DFT results

Task: estimate the QSGW result for Ca2Ni3O8 [C2/m].
Answer: minimum direct band gap (QSGW) 3.08 eV